Computed values

Calculations on Bi on In's site in BiIn3S4 (space group Cc) (site 4a at 0.03 0.39 0.78) with r2SCAN+rVV10 with HSE06 band edges (remark: further charges may be stable; From another starting structure this defect rearranged the whole cell, so a lower form exists, its energies are upper limits, and its levels may be wrong) yield a (2+/0) transition level above the valence band of 0.78 eV and a (2+/0) transition level below the conduction band of 0.42 eV.
Calculations on a defect pair of silicon on the lanthanum site and silicon on the lanthanum site (Si_La–Si_La) in A-lanthana with PBE0 (remark: the host may rearrange around Si_La–Si_La(-2)) yield a (0/2-) transition level above the valence band of 4.95 eV.
Calculations on a tellurium vacancy (V_Te) in AgCdAlTe3 (space group Cm, no. 8) (on the 2a site, fractional coordinates 0.5, 0, 0.26) with DD-RSH-CAM yield a (2+/0) transition level above the valence band of 0.26 eV, a (2+/0) transition level below the conduction band of 1.39 eV, a (0/-) acceptor level above the valence band of 1.19 eV, a (0/-) acceptor level below the conduction band of 0.45 eV, a (-/2-) double acceptor level above the valence band of 1.48 eV and a (-/2-) double acceptor level below the conduction band of 0.17 eV.
With r2SCAN+rVV10 with HSE06 band edges, we obtain for a selenium self-interstitial (Se_i) in BaHgSe2 (space group Pmc21, no. 26) (remark: further charges may be stable) a (2+/+) double donor level above the valence band of 0.37 eV, a (2+/+) double donor level below the conduction band of 1.19 eV, a (+/0) donor level above the valence band of 0.43 eV, a (+/0) donor level below the conduction band of 1.14 eV, a (0/2-) transition level above the valence band of 1.50 eV and a (0/2-) transition level below the conduction band of 0.06 eV.
With r2SCAN with HSE06 band edges, we obtain for an yttrium self-interstitial (Y_i) in yttrium scandate (YScO3) (space group Ibca, no. 73) a (2+/+) double donor level above the valence band of 4.43 eV, a (2+/+) double donor level below the conduction band of 1.18 eV, a (+/0) donor level above the valence band of 4.79 eV and a (+/0) donor level below the conduction band of 0.82 eV.
Calculations on a tellurium vacancy (V_Te) in Te2SO7 (space group Pmn21, no. 31) with r2SCAN+rVV10 with HSE06 band edges (remark: From another starting structure this defect rearranged the whole cell, so a lower form exists, its energies are upper limits, and its levels may be wrong) yield a (2+/+) double donor level above the valence band of 0.19 eV, a (2+/+) double donor level below the conduction band of 4.76 eV, a (+/-) transition level above the valence band of 1.25 eV and a (+/-) transition level below the conduction band of 3.70 eV.
Calculations on an oxygen vacancy (V_O) in Al17O21N3 (space group P1, no. 1) (on the 1a site, fractional coordinates 0.84, 0.58, 0.82) with r2SCAN with HSE06 band edges (remark: further charges may be stable) yield a (2+/+) double donor level above the valence band of 2.20 eV, a (2+/+) double donor level below the conduction band of 3.67 eV, a (+/0) donor level above the valence band of 2.80 eV and a (+/0) donor level below the conduction band of 3.06 eV.
With r2SCAN+rVV10 with HSE06 band edges, we obtain for a tellurium self-interstitial (Te_i) in KNaTe (space group Pnma, no. 62) a (2+/+) double donor level above the valence band of 0.04 eV, a (2+/+) double donor level below the conduction band of 2.85 eV, a (+/0) donor level above the valence band of 0.43 eV, a (+/0) donor level below the conduction band of 2.46 eV, a (0/2-) transition level above the valence band of 2.57 eV and a (0/2-) transition level below the conduction band of 0.33 eV.
With r2SCAN+rVV10 with HSE06 band edges, we obtain for a silver vacancy (V_Ag) in Ag2ZnSiTe4 (space group I-4, no. 82) (on the 2a site, fractional coordinates 0, 0, 0) a (0/-) acceptor level above the valence band of 0.04 eV and a (0/-) acceptor level below the conduction band of 1.51 eV.
Calculations on Cd vacancy in Cd3SeS2 (space group Fdd2) (site 16b at 0.01 0.08 0.5) with HSE (remark: further charges may be stable) yield a (2+/0) transition level above the valence band of 0.65 eV, a (2+/0) transition level below the conduction band of 1.25 eV, a (0/2-) transition level above the valence band of 0.99 eV and a (0/2-) transition level below the conduction band of 0.91 eV.
With HSE, we obtain for a phosphorus vacancy (V_P) in BeSnP2 (space group I-42d, no. 122) a (+/0) donor level above the valence band of 0.75 eV, a (+/0) donor level below the conduction band of 0.89 eV, a (0/-) acceptor level above the valence band of 1.19 eV and a (0/-) acceptor level below the conduction band of 0.45 eV.
Calculations on a gold-on-zinc antisite (Au_Zn) in ZnAu2F8 (space group P21/c, no. 14) with r2SCAN with HSE06 band edges yield a (+/0) donor level above the valence band of 1.32 eV, a (+/0) donor level below the conduction band of 2.60 eV, a (0/-) acceptor level above the valence band of 3.20 eV and a (0/-) acceptor level below the conduction band of 0.72 eV.
With r2SCAN with HSE06 band edges, we obtain for a sulfur vacancy (V_S) in BaLa2ZnS5 (space group I4/mcm, no. 140) (Wyckoff site 4c, atomic coordinates 0, 0, 0) (remark: further charges may be stable) a (2+/+) double donor level above the valence band of 2.16 eV and a (2+/+) double donor level below the conduction band of 0.17 eV.
Calculations on a hydrogen interstitial (H_i) in hexagonal strontium aluminate (space group P63, no. 173) with DD-RSH-CAM yield a (+/-) transition level above the valence band of 5.73 eV and a (+/-) transition level below the conduction band of 2.46 eV.
Calculations on Se vacancy in CdZn7Se8 (space group F-43m) (site 16e at 0.87 0.87 0.87) with HSE (remark: further charges may be stable) yield a (2+/0) transition level above the valence band of 1.14 eV and a (2+/0) transition level below the conduction band of 1.07 eV.
With DD-RSH-CAM, we obtain for an oxygen self-interstitial (O_i) in ζ-niobium(V) oxide a (2+/+) double donor level above the valence band of 1.81 eV, a (2+/+) double donor level below the conduction band of 3.10 eV, a (+/0) donor level above the valence band of 2.58 eV, a (+/0) donor level below the conduction band of 2.33 eV, a (0/2-) transition level above the valence band of 3.24 eV and a (0/2-) transition level below the conduction band of 1.66 eV.
With r2SCAN with HSE06 band edges, we obtain for an oxygen vacancy (Vac_O) in α-magnesium pyrovanadate (space group P21/c, no. 14) (on the 4e position, fractional coordinates 0.25, 0.14, 0.68) (remark: further charges may be stable) a (2+/+) double donor level above the valence band of 2.49 eV, a (2+/+) double donor level below the conduction band of 2.30 eV, a (+/0) donor level above the valence band of 3.58 eV and a (+/0) donor level below the conduction band of 1.20 eV.
Calculations on fluorine on the selenium site (F_Se) in ordered W0.875Mo0.125Se2 (space group P-6m2, no. 187) (6n position, fractional coordinates 0.5, 0.5, 0.37) with r2SCAN+rVV10 with HSE06 band edges yield a (+/0) donor level above the valence band of 0.60 eV, a (+/0) donor level below the conduction band of 0.89 eV, a (0/-) acceptor level above the valence band of 1.42 eV and a (0/-) acceptor level below the conduction band of 0.07 eV.
Calculations on an yttrium self-interstitial (Y_i) in β-yttrium fluoride with r2SCAN with HSE06 band edges yield a (3+/2+) triple donor level above the valence band of 6.78 eV, a (3+/2+) triple donor level below the conduction band of 3.48 eV, a (2+/+) double donor level above the valence band of 7.61 eV, a (2+/+) double donor level below the conduction band of 2.64 eV, a (+/0) donor level above the valence band of 8.25 eV and a (+/0) donor level below the conduction band of 2.01 eV.
Calculations on F on O's site in CaCrO4 (space group I41/amd) with r2SCAN with HSE06 band edges yield a (+/0) donor level above the valence band of 2.32 eV and a (+/0) donor level below the conduction band of 1.38 eV.
With HSE, we obtain for Ge on As's site in As2Se3 (space group C2/m) (site 4i at 0.3 0 0.86) (remark: further charges may be stable) a (+/-) transition level above the valence band of 0.53 eV and a (+/-) transition level below the conduction band of 0.47 eV.
Calculations on interstitial H in BaHfSi3O9 (space group P-6c2) with r2SCAN with HSE06 band edges yield a (+/-) transition level above the valence band of 4.17 eV and a (+/-) transition level below the conduction band of 2.30 eV.
Calculations on boron on the carbon site (B_C) in 3C-silicon carbide with r²SCAN yield a (+/0) donor level above the valence band of -0.01 eV and a (0/-) acceptor level above the valence band of 0.41 eV. Experiment gives SiC (3C, F-43m) a defect level above the valence band of 735 meV (for B, acceptor, cubic site, photoluminescence).
Calculations on iodine on the selenium site (I_Se) in CsGaSe3 (space group P21/c, no. 14) (on the 4e position, fractional coordinates 0.5, 0.67, 0.69) with r2SCAN+rVV10 with HSE06 band edges (remark: further charges may be stable) yield a (+/-) transition level above the valence band of 1.23 eV and a (+/-) transition level below the conduction band of 1.50 eV.
Calculations on a fluorine vacancy (V_F) in MgGaF5 (space group C2221, no. 20) (Wyckoff site 8c, atomic coordinates 0.2, 0.1, 1.0) with r2SCAN with HSE06 band edges (remark: further charges may be stable) yield a (+/0) donor level above the valence band of 6.20 eV, a (+/0) donor level below the conduction band of 2.14 eV, a (0/-) acceptor level above the valence band of 6.42 eV and a (0/-) acceptor level below the conduction band of 1.91 eV.
Calculations on a silicon vacancy (V_Si) in Ba3Si2As4 (space group C2/c, no. 15) with HSE (remark: further charges may be stable) yield a (2+/0) transition level above the valence band of 0.96 eV and a (2+/0) transition level below the conduction band of 0.36 eV.
Calculations on Li on Ca's site in CaCdSn2Se4 (space group P2/m) with r2SCAN+rVV10 with HSE06 band edges yield a (0/-) acceptor level above the valence band of 0.00 eV and a (0/-) acceptor level below the conduction band of 0.27 eV.
Calculations on a magnesium self-interstitial (Mg_i) in lithium niobate-type magnesium titanate with r2SCAN with HSE06 band edges (remark: further charges may be stable) yield a (2+/+) double donor level above the valence band of 4.02 eV and a (2+/+) double donor level below the conduction band of 1.09 eV.
With r2SCAN with HSE06 band edges, we obtain for a sodium vacancy (V_Na) in Na3Cd2AsO6 (space group C2/m, no. 12) (Wyckoff site 4g, x = 0, y = 0.34, z = 0) (remark: further charges may be stable) a (0/-) acceptor level above the valence band of 0.85 eV and a (0/-) acceptor level below the conduction band of 2.11 eV.
Calculations on tin on the arsenic site (Sn_As) in MgAs2 (space group I4122, no. 98) with r2SCAN with HSE06 band edges yield a (3+/+) transition level above the valence band of 0.17 eV, a (3+/+) transition level below the conduction band of 1.32 eV, a (+/0) donor level above the valence band of 0.42 eV, a (+/0) donor level below the conduction band of 1.06 eV, a (0/-) acceptor level above the valence band of 0.75 eV and a (0/-) acceptor level below the conduction band of 0.73 eV.
Calculations on magnesium on the gallium site (Mg_Ga) in AgHg2GaS4 (space group I-42m, no. 121) with HSE yield a (+/-) transition level above the valence band of 0.22 eV and a (+/-) transition level below the conduction band of 0.96 eV.
Calculations on germanium on the antimony site (Ge_Sb) in antimonselite (antimony triselenide) (Wyckoff site 4c, atomic coordinates 0.36, 0.25, 0.96) with r2SCAN+rVV10 with HSE06 band edges yield a (+/-) transition level above the valence band of 0.41 eV and a (+/-) transition level below the conduction band of 1.00 eV.